First-principles data

Within HSE06 hybrid DFT, Ti$_2$GaKO$_6$ (C2/c, monoclinic) is found to have a computed band gap E$_g$ of 5.16 eV.

Within HISS, the (10-10) facet of PtHfGe (P-62m, hexagonal) (5.8 Å thin film) is found to have a computed band gap E$_g$ of 0.00 eV.

SiSTe (R-3m) (+1.5% biaxial strain in the (0001) plane) was studied in rVV10, where its computed band gap E$_g$ equals 0.00 eV.

Within HSE06+D3(BJ), GaBr2I (P-1) (at 2 GPa) is found to have a computed band gap E$_g$ of 3.45 eV.

VMg$_4$O$_5$ (I4/m, tetragonal) (uud state) was studied in HSE06 hybrid DFT, where its computed band gap E$_g$ equals 2.94 eV.

Within HSE06 hybrid DFT, Hf$_2$S$_3$ (C2/m, monoclinic) is found to have a computed band gap E$_g$ of 0.00 eV.

A sheet of VMoS$_3$Se (Cm, monoclinic) (2L) was studied in vdW-DF3-opt1, where its computed band gap E$_g$ equals 0.00 eV.

InMnTl$_2$O$_6$ (P1, triclinic) was studied in HSE06 hybrid DFT, where its computed band gap E$_g$ equals 0.84 eV.

ZnTiSc$_2$ (P4/mmm, tetragonal) was studied in r2SCAN meta-GGA, where its computed band gap E$_g$ equals 0.00 eV.

The (0001) facet of GaSb (R-3m, rhombohedral) (14.2 Å thin film) was studied in HSE06 hybrid DFT, where its computed band gap E$_g$ equals 0.00 eV. Measurements on bulk GaSb (cubic, F-43m) find a band gap of 0.7 eV (300 K).

Within HSE12s, Ti$_6$CON (P4$_2$nm, tetragonal) is found to have a computed band gap E$_g$ of 0.00 eV.

Within HSE06 hybrid DFT, Ni$_2$BaCs$_3$F$_9$ (P-3m1, trigonal) is found to have a computed band gap E$_g$ of 6.40 eV.

Within HISS, the (110) facet of ZnCuLaMg (F-43m, cubic) (12.2 Å thin film) is found to have a computed band gap E$_g$ of 0.00 eV.

Within vdW-DF-cx, trigonal HfS6TiZr (No. 156) (-0.75% [11-20] uniaxial strain) is found to have a computed band gap E$_g$ of 0.33 eV.

Within HSE06 hybrid DFT, LiKO (P4/nmm, tetragonal) is found to have a computed band gap E$_g$ of 4.80 eV.

Ir$_2$NiFe$_4$ (C2/c, monoclinic) was studied in HSE06 hybrid DFT, where its computed band gap E$_g$ equals 0.00 eV.

SnMnBa$_2$Te$_5$ (Cmc2$_1$, orthorhombic) was studied in HSE06 hybrid DFT, where its computed band gap E$_g$ equals 0.34 eV.

Within r²SCAN+rVV10, RuC$_4$O$_4$I$_2$ (C2/c, monoclinic) is found to have a computed band gap E$_g$ of 2.58 eV.

Within HSE06 hybrid DFT, ZnSn$_2$PbTe$_4$ (Pmm2, orthorhombic) is found to have a computed band gap E$_g$ of 0.00 eV.

Within HSE06 hybrid DFT, ZnSrGe$_2$O$_6$ (C2/c, monoclinic) is found to have a computed band gap E$_g$ of 4.72 eV.

Within HSE06 hybrid DFT, C$_7$H$_6$ClFN$_2$S (P-1, triclinic) is found to have a computed band gap E$_g$ of 4.27 eV.

Pa$_2$TlK$_3$Se$_6$ (C2/m, monoclinic) was studied in r²SCAN+rVV10, where its computed band gap E$_g$ equals 0.72 eV.

Within GW (G₀W₀@r²SCAN), KNbO3 (Amm2) (+2.25% shear strain between [001] and [100]) is found to have a computed band gap E$_g$ of 3.62 eV.

GaAl5P6 (P-4m2) was studied in GW (G₀W₀@HSE06), where its computed band gap E$_g$ equals 2.48 eV.

Within HSE06 hybrid DFT, MoCaSbO$_6$ (C2/c, monoclinic) is found to have a computed band gap E$_g$ of 1.77 eV.

Within HSE06 hybrid DFT, K4Fe2O5 (P21/c) is found to have a computed band gap E$_g$ of 4.27 eV.

Within DFT-LDA, WMoNaK$_3$O$_8$ (P3m1, trigonal) is found to have a computed band gap E$_g$ of 4.67 eV.

Cr$_2$GaInO$_6$ (R3, rhombohedral) was studied in HSE06 hybrid DFT, where its computed band gap E$_g$ equals 4.06 eV.

Within HSE06 hybrid DFT, Nb$_3$FeBi$_6$O$_{18}$ (P1, triclinic) is found to have a computed band gap E$_g$ of 3.59 eV.

The (001) facet of TlCl (Fm-3m, cubic) (15.8 Å thin film) was studied in GW (G₀W₀@r²SCAN), where its computed band gap E$_g$ equals 4.54 eV. Experimentally, bulk TlCl (CsCl structure, Pm-3m) has a band gap of 3.25 eV (4.2 K, indirect, X6+ to R6-).

MgHgTe2 (R3m) (on the lattice of MgCdTe2) was studied in revM06, where its computed band gap E$_g$ equals 2.52 eV.

Within r2SCAN meta-GGA, TiZrHf$_2$O$_8$ (Cmm2, orthorhombic) is found to have a computed band gap E$_g$ of 2.99 eV.